First-principles data

| Formula | Theory | Remark | Result |
|---|---|---|---|
| a-Se₀.₄₇S₀.₂₂Ge₀.₂Ag₀.₁₁ | r2SCAN+rVV10 | a learned potential made the glass | cv (harmonic, 100 K) 0.231 kJ/(kg K); cv (harmonic, 150 K) 0.280 kJ/(kg K); cv (harmonic, 200 K) 0.306 kJ/(kg K); cv (harmonic, 250 K) 0.321 kJ/(kg K); cv (harmonic, 300 K) 0.330 kJ/(kg K); cv (harmonic, 400 K) 0.339 kJ/(kg K) |
| a-Sn₀.₇₁Ga₀.₁₆Zn₀.₁₃Ox | r2SCAN+rVV10 | a learned potential made the glass | cv (harmonic, 100 K) 0.167 kJ/(kg K); cv (harmonic, 150 K) 0.249 kJ/(kg K); cv (harmonic, 200 K) 0.313 kJ/(kg K); cv (harmonic, 250 K) 0.361 kJ/(kg K); cv (harmonic, 300 K) 0.396 kJ/(kg K); cv (harmonic, 400 K) 0.442 kJ/(kg K) |
| a-Ta₀.₇₃Ti₀.₂₇Ox | r2SCAN+rVV10 | a learned potential made the glass | cv (harmonic, 500 K) 0.402 kJ/(kg K); cv (harmonic, 600 K) 0.417 kJ/(kg K) |
| a-Se₀.₇₂Te₀.₂Ge₀.₀₈ | r2SCAN+rVV10 | a learned potential made the glass | cv (harmonic, 100 K) 0.210 kJ/(kg K); cv (harmonic, 150 K) 0.243 kJ/(kg K); cv (harmonic, 200 K) 0.258 kJ/(kg K); cv (harmonic, 250 K) 0.266 kJ/(kg K); cv (harmonic, 300 K) 0.271 kJ/(kg K); cv (harmonic, 400 K) 0.276 kJ/(kg K) |
| a-S₀.₅₆Se₀.₃₆Ge₀.₀₈ | r2SCAN+rVV10 | a learned potential made the glass | cv (harmonic, 500 K) 0.460 kJ/(kg K); cv (harmonic, 600 K) 0.465 kJ/(kg K) |
| a-BCNH (atomic ratio B:C:N:H = 27:23:19:31, ρ = 2.721 g/cm³) | r2SCAN+rVV10 | a learned potential made the glass; the glass is under strong stress | cv (harmonic, 500 K) 1.53 kJ/(kg K); cv (harmonic, 600 K) 1.76 kJ/(kg K) |
| a-SiCNH (atomic ratio Si:C:N:H = 27:55:11:7, ρ = 2.098 g/cm³) | r2SCAN+rVV10 | a learned potential made the glass | cv (harmonic, 500 K) 1.12 kJ/(kg K); cv (harmonic, 600 K) 1.22 kJ/(kg K) |
| amorphous silicon aluminum boron strontium oxynitride (Si₀.₅₈Al₀.₁₅B₀.₁₄Sr₀.₁₃O₀.₉₃₆N₀.₅₂₆) | r2SCAN+rVV10 | a learned potential made the glass | cv (harmonic, 500 K) 0.867 kJ/(kg K); cv (harmonic, 600 K) 0.925 kJ/(kg K) |
| a-Te₀.₃Sb₀.₂₈Se₀.₂₂Si₀.₂ | r2SCAN+rVV10 | a learned potential made the glass | cv (harmonic, 500 K) 0.255 kJ/(kg K); cv (harmonic, 600 K) 0.257 kJ/(kg K) |
| amorphous As29Sb20Te51 | r2SCAN+rVV10 | a learned potential made the glass | cv (harmonic, 100 K) 0.180 kJ/(kg K); cv (harmonic, 150 K) 0.201 kJ/(kg K); cv (harmonic, 200 K) 0.211 kJ/(kg K); cv (harmonic, 250 K) 0.215 kJ/(kg K); cv (harmonic, 300 K) 0.218 kJ/(kg K); cv (harmonic, 400 K) 0.221 kJ/(kg K) |
| amorphous Ti49B31Ta20 | r2SCAN | a learned potential made the glass | cv (harmonic, 100 K) 0.166 kJ/(kg K); cv (harmonic, 150 K) 0.232 kJ/(kg K); cv (harmonic, 200 K) 0.276 kJ/(kg K); cv (harmonic, 250 K) 0.306 kJ/(kg K); cv (harmonic, 300 K) 0.327 kJ/(kg K); cv (harmonic, 400 K) 0.352 kJ/(kg K) |
| a-Te₀.₆₅Ge₀.₃₅ | r2SCAN+rVV10 | a learned potential made the glass | cv (harmonic, 500 K) 0.228 kJ/(kg K); cv (harmonic, 600 K) 0.228 kJ/(kg K) |
| a-Ta₀.₉₄Ga₀.₀₆Ox | r2SCAN+rVV10 | a learned potential made the glass | cv (harmonic, 500 K) 0.353 kJ/(kg K); cv (harmonic, 600 K) 0.367 kJ/(kg K) |
| a-Ta₀.₆₅Hf₀.₃₅Ox | r2SCAN+rVV10 | a learned potential made the glass | cv (harmonic, 100 K) 0.123 kJ/(kg K); cv (harmonic, 150 K) 0.180 kJ/(kg K); cv (harmonic, 200 K) 0.224 kJ/(kg K); cv (harmonic, 250 K) 0.258 kJ/(kg K); cv (harmonic, 300 K) 0.283 kJ/(kg K); cv (harmonic, 400 K) 0.317 kJ/(kg K) |